crystal, symmetry, system, functional, remark, result
CaSeBr, "P2_1/c, #14", -, r²SCAN, -, calculated Kane energy of the transition across the least direct gap 7.07 eV
Ag2In2SiSe6, "Cc, #9", -, r2SCAN+rVV10, -, calculated Kane energy of the transition across the least direct gap 0.08 eV
Ba8Mn13Pd3O40, "P2/m, #10", "gap: HSE06, wavelength: 589, thickness: 500", r2SCAN+U, -, calculated Kane energy of the transition across the least direct gap 0.00 eV
zircon-type LuVO4, I41/amd, -, r²SCAN, -, calculated Kane energy of the transition across the least direct gap 0.00 eV
double perovskite Ba2MgUO6, -, -, r²SCAN, -, calculated Kane energy of the transition across the least direct gap 0.00 eV
CsAu3S2, P-3m1, -, r²SCAN, -, calculated Kane energy of the transition across the least direct gap 3.55 eV
K3Au3BiSb, "R3m, #160", -, r2SCAN+rVV10, -, calculated Kane energy of the transition across the least direct gap 4.89 eV; calculated height of the onset of absorption above the band gap 0.02 eV
RuAsSe, P21/c, -, r2SCAN+rVV10, -, calculated Kane energy of the transition across the least direct gap 0.02 eV
NaBaCuO3, "P2/m, #10", -, r2SCAN+rVV10, -, calculated Kane energy of the transition across the least direct gap 0.26 eV
SnI3Cl3, P-1, -, r2SCAN+rVV10, -, calculated Kane energy of the transition across the least direct gap 0.15 eV
Ba2MgMoN4, "P3_121, #152", "gap: HSE06, wavelength: 589, thickness: 500", GGA-PBEsol, -, calculated Kane energy of the transition across the least direct gap 0.03 eV
BaHgTeS, "Cmc2_1, #36", -, r²SCAN, -, calculated Kane energy of the transition across the least direct gap 2.84 eV; calculated height of the onset of absorption above the band gap 0.03 eV
Ba3Ho4O9, "R32, #155", "gap: HSE06, wavelength: 589, thickness: 500", GGA-PBEsol, 4f levels left out, calculated Kane energy of the transition across the least direct gap 0.96 eV
Lu2TiO5, "C2/m, #12", "gap: HSE06, wavelength: 589, thickness: 500", r²SCAN, -, calculated Kane energy of the transition across the least direct gap 0.28 eV
BaGa2AsH2, Cm, -, r²SCAN, -, calculated Kane energy of the transition across the least direct gap 5.77 eV; calculated height of the onset of absorption above the band gap 0.05 eV
zinc hexafluorostannate, "R-3, #148", "gap: HSE06, wavelength: 589, thickness: 500", r²SCAN, -, calculated Kane energy of the transition across the least direct gap 0.00 eV